DFT results

Q: What does r2SCAN meta-GGA give for Hf2Ni2Cu3 in C2/m?
A: The ε2^inter(3 eV) is 14 and the ε2^inter(5 eV) is 9.3.

Q: What does r2SCAN meta-GGA give for VMo5Rh6 in Immm?
A: The ε2^inter(0.5 eV) is 24, the ε2^inter(0.75 eV) is 26, the ε2^inter(1 eV) is 38, the ε2^inter(1.25 eV) is 48, the ε2^inter(1.5 eV) is 50 and the ε2^inter(2 eV) is 42.

Q: What does r2SCAN meta-GGA give for Ca2Ag6P5 in I4/mmm?
A: The ε2^inter(0.5 eV) is 12, the ε2^inter(0.75 eV) is 8.1, the ε2^inter(1 eV) is 11, the ε2^inter(1.25 eV) is 14, the ε2^inter(1.5 eV) is 12 and the ε2^inter(2 eV) is 9.1.

Task: estimate the r2SCAN meta-GGA result for MnNiPtIn in F-43m.
Answer: ε2^inter(0.5 eV) 25, ε2^inter(0.75 eV) 15, ε2^inter(1 eV) 9.4, ε2^inter(1.25 eV) 9.5, ε2^inter(1.5 eV) 9.6 and ε2^inter(2 eV) 11

Task: estimate the r2SCAN meta-GGA result for CrMnCoGe in F-43m.
Answer: ε2^inter(0.5 eV) 20, ε2^inter(0.75 eV) 13, ε2^inter(1 eV) 10, ε2^inter(1.25 eV) 10, ε2^inter(1.5 eV) 15 and ε2^inter(2 eV) 16

Q: What does r2SCAN meta-GGA give for Y2Co3P4 in P-4m2?
A: The ε2^inter(0.5 eV) is 51, the ε2^inter(0.75 eV) is 39, the ε2^inter(1 eV) is 23, the ε2^inter(1.25 eV) is 18, the ε2^inter(1.5 eV) is 17 and the ε2^inter(2 eV) is 15.

Task: estimate the r2SCAN meta-GGA result for GeNbS2 in P63/mmc.
Answer: ε2^inter(3 eV) 12 and ε2^inter(5 eV) 13

Task: estimate the r2SCAN meta-GGA result for Ba2AgAu4In3 in P-4m2.
Answer: ε2^inter(3 eV) 4.5 and ε2^inter(5 eV) 5.9

Task: estimate the r2SCAN meta-GGA result for La3Cu11 in Immm.
Answer: ε2^inter(0.5 eV) 112, ε2^inter(0.75 eV) 56, ε2^inter(1 eV) 37, ε2^inter(1.25 eV) 31, ε2^inter(1.5 eV) 24 and ε2^inter(2 eV) 14

Q: What does r2SCAN meta-GGA give for BaCu2Si in Cmcm?
A: The ε2^inter(0.5 eV) is 51, the ε2^inter(0.75 eV) is 31, the ε2^inter(1 eV) is 17, the ε2^inter(1.25 eV) is 12, the ε2^inter(1.5 eV) is 9.9 and the ε2^inter(2 eV) is 9.6.

Q: What does r2SCAN meta-GGA give for CaMgIn6 in P4/mmm?
A: The ε2^inter(0.5 eV) is 112, the ε2^inter(0.75 eV) is 82, the ε2^inter(1 eV) is 65, the ε2^inter(1.25 eV) is 40, the ε2^inter(1.5 eV) is 25 and the ε2^inter(2 eV) is 13.

Q: What does r2SCAN meta-GGA give for V2RhIr in Amm2?
A: The ε2^inter(0.5 eV) is 22, the ε2^inter(0.75 eV) is 32, the ε2^inter(1 eV) is 42, the ε2^inter(1.25 eV) is 42, the ε2^inter(1.5 eV) is 43 and the ε2^inter(2 eV) is 43.

Q: What does r2SCAN meta-GGA give for Y2Ga2Al in P4/mbm?
A: The ε2^inter(0.5 eV) is 33, the ε2^inter(0.75 eV) is 34, the ε2^inter(1 eV) is 36, the ε2^inter(1.25 eV) is 26, the ε2^inter(1.5 eV) is 21 and the ε2^inter(2 eV) is 17.

Q: What does r²SCAN+rVV10 give for KNp2Se6 in Immm?
A: The ε2^inter(0.5 eV) is 6.0, the ε2^inter(0.75 eV) is 4.8, the ε2^inter(1 eV) is 1.9, the ε2^inter(1.25 eV) is 2.4, the ε2^inter(1.5 eV) is 2.1 and the ε2^inter(2 eV) is 1.9.

Task: estimate the r2SCAN meta-GGA result for Mg2Pd3Au3 in Pmmm.
Answer: ε2^inter(0.5 eV) 22, ε2^inter(0.75 eV) 20, ε2^inter(1 eV) 33, ε2^inter(1.25 eV) 37, ε2^inter(1.5 eV) 31 and ε2^inter(2 eV) 19

Task: estimate the r2SCAN meta-GGA result for MgZrPtZn in F-43m.
Answer: ε2^inter(0.5 eV) 30, ε2^inter(0.75 eV) 29, ε2^inter(1 eV) 29, ε2^inter(1.25 eV) 41, ε2^inter(1.5 eV) 32 and ε2^inter(2 eV) 16